Calculated properties

r²SCAN gives Ta2ReNi2 (I4/mmm) a computed bandgap of 0.00 eV.

r²SCAN gives ZrTiSe2 (P-6m2) an incompressibility of 123 GPa.

HSE predicts that BaLuCuSe3 (Cmcm) has a magnetic moment per atom of 0.00 μB/atom.

r2SCAN+rVV10 gives Ca3CTe (Pm-3m) an E_f of -0.71 eV/atom.